- Sc4CBi2N in No. 164: r2SCAN free-carrier plasma frequency 4.66 eV, Fermi velocity vF (rms) 5.75 ×10⁵ m/s, electrical resistivity times electron MFP 14.9 ×10⁻¹⁶ Ω m², smallest principal plasma frequency 1.42 eV, maximum plasma energy ħω_p 5.62 eV, resistivity scaling figure of merit ρλ for the best axis 10.4 ×10⁻¹⁶ Ω m²
- GaZn5Y6 in No. 65: r2SCAN free-carrier plasma frequency 3.34 eV, Fermi velocity vF (rms) 3.33 ×10⁵ m/s, electrical resistivity times electron MFP 16.6 ×10⁻¹⁶ Ω m², smallest principal plasma frequency 3.21 eV, maximum plasma energy ħω_p 3.49 eV, resistivity scaling figure of merit ρλ for the best axis 15.3 ×10⁻¹⁶ Ω m²
- Sc5Ge2Te2 in No. 64: r2SCAN free-carrier plasma frequency 1.82 eV, Fermi velocity vF (rms) 2.05 ×10⁵ m/s, electrical resistivity times electron MFP 33.0 ×10⁻¹⁶ Ω m², smallest principal plasma frequency 1.79 eV, maximum plasma energy ħω_p 1.86 eV, resistivity scaling figure of merit ρλ for the best axis 32.0 ×10⁻¹⁶ Ω m²
- Sr2MgIn in Fm-3m: r2SCAN free-carrier plasma frequency 4.22 eV, Fermi velocity vF (rms) 6.07 ×10⁵ m/s, electrical resistivity times electron MFP 17.5 ×10⁻¹⁶ Ω m²
- BiAg2Ca8 in No. 12: r2SCAN free-carrier plasma frequency 2.45 eV, Fermi velocity vF (rms) 3.60 ×10⁵ m/s, electrical resistivity times electron MFP 31.4 ×10⁻¹⁶ Ω m², smallest principal plasma frequency 2.14 eV, maximum plasma energy ħω_p 2.66 eV, resistivity scaling figure of merit ρλ for the best axis 28.3 ×10⁻¹⁶ Ω m²
- Sc2Rb2Sb2S in No. 139: r²SCAN+rVV10 free-carrier plasma frequency 1.33 eV, Fermi velocity vF (rms) 3.25 ×10⁵ m/s, electrical resistivity times electron MFP 95.7 ×10⁻¹⁶ Ω m², smallest principal plasma frequency 1.10 eV, maximum plasma energy ħω_p 1.43 eV, resistivity scaling figure of merit ρλ for the best axis 89.7 ×10⁻¹⁶ Ω m²
- FeCr8 in No. 139: r2SCAN free-carrier plasma frequency 1.54 eV, Fermi velocity vF (rms) 2.63 ×10⁵ m/s, electrical resistivity times electron MFP 76.4 ×10⁻¹⁶ Ω m², smallest principal plasma frequency 1.43 eV, maximum plasma energy ħω_p 1.73 eV, resistivity scaling figure of merit ρλ for the best axis 48.3 ×10⁻¹⁶ Ω m²
- SnPt4Ge in No. 15: r2SCAN free-carrier plasma frequency 5.23 eV, Fermi velocity vF (rms) 9.91 ×10⁵ m/s, electrical resistivity times electron MFP 18.5 ×10⁻¹⁶ Ω m², smallest principal plasma frequency 4.62 eV, maximum plasma energy ħω_p 5.54 eV, resistivity scaling figure of merit ρλ for the best axis 16.4 ×10⁻¹⁶ Ω m²
- Ga2MgCa in No. 123: r2SCAN free-carrier plasma frequency 6.66 eV, Fermi velocity vF (rms) 11.5 ×10⁵ m/s, electrical resistivity times electron MFP 13.3 ×10⁻¹⁶ Ω m², smallest principal plasma frequency 4.61 eV, maximum plasma energy ħω_p 7.47 eV, resistivity scaling figure of merit ρλ for the best axis 10.9 ×10⁻¹⁶ Ω m²
- AuSb3 in No. 65: r²SCAN+rVV10 free-carrier plasma frequency 8.88 eV, Fermi velocity vF (rms) 12.9 ×10⁵ m/s, electrical resistivity times electron MFP 8.42 ×10⁻¹⁶ Ω m², smallest principal plasma frequency 8.17 eV, maximum plasma energy ħω_p 9.39 eV, resistivity scaling figure of merit ρλ for the best axis 7.67 ×10⁻¹⁶ Ω m²
- Y3Co7Zn2 in R-3m: r2SCAN free-carrier plasma frequency 3.06 eV, Fermi velocity vF (rms) 3.47 ×10⁵ m/s, electrical resistivity times electron MFP 21.1 ×10⁻¹⁶ Ω m², smallest principal plasma frequency 2.86 eV, maximum plasma energy ħω_p 3.43 eV, resistivity scaling figure of merit ρλ for the best axis 20.5 ×10⁻¹⁶ Ω m²
- PdAgTe3 in No. 2: r²SCAN+rVV10 free-carrier plasma frequency 2.78 eV, Fermi velocity vF (rms) 4.55 ×10⁵ m/s, electrical resistivity times electron MFP 32.0 ×10⁻¹⁶ Ω m², smallest principal plasma frequency 1.77 eV, maximum plasma energy ħω_p 4.08 eV, resistivity scaling figure of merit ρλ for the best axis 16.4 ×10⁻¹⁶ Ω m²
- Ir2La2Si2C in No. 12: r2SCAN free-carrier plasma frequency 2.96 eV, Fermi velocity vF (rms) 3.38 ×10⁵ m/s, electrical resistivity times electron MFP 21.0 ×10⁻¹⁶ Ω m², smallest principal plasma frequency 2.15 eV, maximum plasma energy ħω_p 3.33 eV, resistivity scaling figure of merit ρλ for the best axis 17.0 ×10⁻¹⁶ Ω m²
- Fe2MnHf3 in No. 123: r2SCAN free-carrier plasma frequency 3.19 eV, Fermi velocity vF (rms) 2.98 ×10⁵ m/s, electrical resistivity times electron MFP 16.7 ×10⁻¹⁶ Ω m², smallest principal plasma frequency 1.76 eV, maximum plasma energy ħω_p 3.70 eV, resistivity scaling figure of merit ρλ for the best axis 12.6 ×10⁻¹⁶ Ω m²
- AlBaGe in No. 187: r2SCAN free-carrier plasma frequency 3.45 eV, Fermi velocity vF (rms) 5.34 ×10⁵ m/s, electrical resistivity times electron MFP 22.5 ×10⁻¹⁶ Ω m², smallest principal plasma frequency 2.47 eV, maximum plasma energy ħω_p 3.85 eV, resistivity scaling figure of merit ρλ for the best axis 18.2 ×10⁻¹⁶ Ω m²
- Pd8ScSb2 in No. 12: r2SCAN free-carrier plasma frequency 3.18 eV, Fermi velocity vF (rms) 4.28 ×10⁵ m/s, electrical resistivity times electron MFP 22.3 ×10⁻¹⁶ Ω m², smallest principal plasma frequency 2.66 eV, maximum plasma energy ħω_p 3.48 eV, resistivity scaling figure of merit ρλ for the best axis 18.6 ×10⁻¹⁶ Ω m²
- PdGeBi in No. 12: r2SCAN free-carrier plasma frequency 4.80 eV, Fermi velocity vF (rms) 7.62 ×10⁵ m/s, electrical resistivity times electron MFP 17.1 ×10⁻¹⁶ Ω m², smallest principal plasma frequency 4.31 eV, maximum plasma energy ħω_p 5.47 eV, resistivity scaling figure of merit ρλ for the best axis 13.5 ×10⁻¹⁶ Ω m²
- RuSc5 in No. 12: r2SCAN free-carrier plasma frequency 1.91 eV, Fermi velocity vF (rms) 1.99 ×10⁵ m/s, electrical resistivity times electron MFP 29.3 ×10⁻¹⁶ Ω m², smallest principal plasma frequency 1.61 eV, maximum plasma energy ħω_p 2.16 eV, resistivity scaling figure of merit ρλ for the best axis 24.3 ×10⁻¹⁶ Ω m²
- BaYB2O6 in No. 148: r2SCAN free-carrier plasma frequency 1.01 eV, Fermi velocity vF (rms) 0.98 ×10⁵ m/s, electrical resistivity times electron MFP 51.2 ×10⁻¹⁶ Ω m², smallest principal plasma frequency 0.60 eV, maximum plasma energy ħω_p 1.16 eV, resistivity scaling figure of merit ρλ for the best axis 39.7 ×10⁻¹⁶ Ω m²
- RuLa4Ca in No. 11: r2SCAN free-carrier plasma frequency 2.13 eV, Fermi velocity vF (rms) 2.37 ×10⁵ m/s, electrical resistivity times electron MFP 27.5 ×10⁻¹⁶ Ω m², smallest principal plasma frequency 1.85 eV, maximum plasma energy ħω_p 2.44 eV, resistivity scaling figure of merit ρλ for the best axis 22.0 ×10⁻¹⁶ Ω m²
- Ti5CrN6 in No. 12: r2SCAN free-carrier plasma frequency 3.95 eV, Fermi velocity vF (rms) 4.20 ×10⁵ m/s, electrical resistivity times electron MFP 13.8 ×10⁻¹⁶ Ω m², smallest principal plasma frequency 2.86 eV, maximum plasma energy ħω_p 4.84 eV, resistivity scaling figure of merit ρλ for the best axis 9.48 ×10⁻¹⁶ Ω m²
- CoTaB3 in No. 63: r2SCAN free-carrier plasma frequency 4.03 eV, Fermi velocity vF (rms) 4.79 ×10⁵ m/s, electrical resistivity times electron MFP 15.1 ×10⁻¹⁶ Ω m², smallest principal plasma frequency 3.47 eV, maximum plasma energy ħω_p 4.67 eV, resistivity scaling figure of merit ρλ for the best axis 11.2 ×10⁻¹⁶ Ω m²
- Sn2MnHf6 in No. 189: r2SCAN free-carrier plasma frequency 3.05 eV, Fermi velocity vF (rms) 3.47 ×10⁵ m/s, electrical resistivity times electron MFP 19.0 ×10⁻¹⁶ Ω m², smallest principal plasma frequency 1.85 eV, maximum plasma energy ħω_p 4.59 eV, resistivity scaling figure of merit ρλ for the best axis 8.57 ×10⁻¹⁶ Ω m²
- Sr2Ir3PdSi4 in P-4m2: r2SCAN free-carrier plasma frequency 3.85 eV, Fermi velocity vF (rms) 4.06 ×10⁵ m/s, electrical resistivity times electron MFP 14.7 ×10⁻¹⁶ Ω m², smallest principal plasma frequency 1.84 eV, maximum plasma energy ħω_p 4.53 eV, resistivity scaling figure of merit ρλ for the best axis 10.9 ×10⁻¹⁶ Ω m²